We ran GGA-PBEsol on rutile HfO₂ (under biaxial strain of -1% in the (001) plane) and found that its energy relative to the unstrained structure is 3.226 meV per atom and its average in-plane stress (σ_xx + σ_yy)/2 (tensile > 0) is -3.940 GPa.
When Lu3TeS2 in P-3m1 is calculated with GGA-PBEsol, the wavenumber of the lowest-lying optical phonon at the Brillouin zone centre (negative if imaginary) is 77.36 cm⁻¹, the basal-plane resistivity due to electron-phonon scattering at room temperature is 41.45 μΩ cm, the ρ_c (phonon-limited, 300 K) is 64.42 μΩ cm, the e-ph coupling constant is 0.640 and the mean free path l_e of conduction electrons at room temperature is 3.554 nm.
We ran r²SCAN on PdAgZn14 in P4/mmm and found that its Pd 4d orbital occupancy per atom is 9.6, its DOS-weighted average of E − E_F over occupied Pd 4d states is -3.74 eV, its Ag 4d orbital occupancy per atom is 9.8, its DOS-weighted average of E − E_F over occupied Ag 4d states is -5.97 eV, its Zn 3d orbital occupancy per atom is 10 and its DOS-weighted average of E − E_F over occupied Zn 3d states is -8.09 eV.
We ran r²SCAN on BiSn₃Zn₄Ba₂ in P4̄m2 and found that its first-neighbor distance r(Zn–Sn) is 2.65 Å, its first-neighbor distance r(Zn–Bi) is 2.87 Å and its first-neighbor distance r(Ba–Zn) is 3.60 Å.